formula  symmetry  method  elastic constant C44 [GPa]  elastic constant C55 [GPa]  elastic constant C66 [GPa]  elastic constant C15 [GPa]  elastic constant C25 [GPa]  elastic constant C35 [GPa]
Ba₃Bi₂In₄  C2/m  r2SCAN+rVV10  22.1  12.0  24.2  0.5  -9.1  -0.5
AlGe₃Ni₄  Cm  r2SCAN  82.3  61.3  78.9  -3.9  2.5  -29.3